Simulation summary

Crystal & Symmetry & Method & Result \\
\hline
BaCaSi (barium calcium silicide) & #129 & r²SCAN & rms atomic displacement of barium per Cartesian direction at 298 K 0.145 Å; rms atomic displacement of calcium per Cartesian direction at 298 K 0.111 Å; rms atomic displacement of silicon per Cartesian direction at 298 K 0.113 Å \\
RuP (ruthenium phosphide) & #62 & r²SCAN & rms atomic displacement of ruthenium per Cartesian direction at 298 K 0.077 Å; rms atomic displacement of phosphorus per Cartesian direction at 298 K 0.067 Å \\
WO2 (tungsten oxide) & #225 & r2SCAN+U & rms atomic displacement of tungsten per Cartesian direction at 298 K 0.042 Å; rms atomic displacement of oxygen per Cartesian direction at 298 K 0.056 Å \\
SrSi2B2O8 & #62 & r²SCAN & rms atomic displacement of strontium per Cartesian direction at 298 K 0.080 Å; rms atomic displacement of silicon per Cartesian direction at 298 K 0.059 Å; rms atomic displacement of boron per Cartesian direction at 298 K 0.068 Å; rms atomic displacement of oxygen per Cartesian direction at 298 K 0.083 Å \\
Ba4TiSb4 & P42/nmc & r2SCAN+rVV10 & rms atomic displacement of barium per Cartesian direction at 298 K 0.123 Å; rms atomic displacement of titanium per Cartesian direction at 298 K 0.099 Å; rms atomic displacement of antimony per Cartesian direction at 298 K 0.119 Å \\
Li3VO4 & Pmn21 & r²SCAN & rms atomic displacement of lithium per Cartesian direction at 298 K 0.112 Å; rms atomic displacement of vanadium per Cartesian direction at 298 K 0.077 Å; rms atomic displacement of oxygen per Cartesian direction at 298 K 0.095 Å \\
Ga2V4O9 (gallium vanadium oxide) & #15 & r2SCAN+U & rms atomic displacement of gallium per Cartesian direction at 298 K 0.062 Å; rms atomic displacement of vanadium per Cartesian direction at 298 K 0.059 Å; rms atomic displacement of oxygen per Cartesian direction at 298 K 0.069 Å \\
alpha-PbO2-type GeO2 & #60 & r²SCAN & rms atomic displacement of germanium per Cartesian direction at 298 K 0.049 Å; rms atomic displacement of oxygen per Cartesian direction at 298 K 0.059 Å \\
Ti2Sn intermetallic & #194 & r²SCAN & rms atomic displacement of titanium per Cartesian direction at 298 K 0.077 Å; rms atomic displacement of tin per Cartesian direction at 298 K 0.073 Å \\
YbCuAl2 intermetallic & #166 & r²SCAN & rms atomic displacement of ytterbium per Cartesian direction at 298 K 0.083 Å; rms atomic displacement of copper per Cartesian direction at 298 K 0.103 Å; rms atomic displacement of aluminum per Cartesian direction at 298 K 0.084 Å \\
alpha-Rh2As & - & r²SCAN & rms atomic displacement of rhodium per Cartesian direction at 298 K 0.064 Å; rms atomic displacement of arsenic per Cartesian direction at 298 K 0.064 Å \\
Be3Al2Si6O18 & #192 & r²SCAN & rms atomic displacement of beryllium per Cartesian direction at 298 K 0.074 Å; rms atomic displacement of aluminum per Cartesian direction at 298 K 0.060 Å; rms atomic displacement of silicon per Cartesian direction at 298 K 0.055 Å; rms atomic displacement of oxygen per Cartesian direction at 298 K 0.079 Å \\
ZrRuTe (zirconium ruthenium telluride) & #216 & r²SCAN & rms atomic displacement of zirconium per Cartesian direction at 298 K 0.063 Å; rms atomic displacement of ruthenium per Cartesian direction at 298 K 0.063 Å; rms atomic displacement of tellurium per Cartesian direction at 298 K 0.063 Å \\
Na2ZrSe3 (sodium zirconium selenide) & #12 & r²SCAN & rms atomic displacement of sodium per Cartesian direction at 298 K 0.144 Å; rms atomic displacement of zirconium per Cartesian direction at 298 K 0.104 Å; rms atomic displacement of selenium per Cartesian direction at 298 K 0.100 Å \\
RhBr3 & C2/m & r2SCAN+rVV10 & rms atomic displacement of rhodium per Cartesian direction at 298 K 0.100 Å; rms atomic displacement of bromine per Cartesian direction at 298 K 0.121 Å \\
TiGe2O6 & #15 & r²SCAN & rms atomic displacement of titanium per Cartesian direction at 298 K 0.072 Å; rms atomic displacement of germanium per Cartesian direction at 298 K 0.078 Å; rms atomic displacement of oxygen per Cartesian direction at 298 K 0.107 Å \\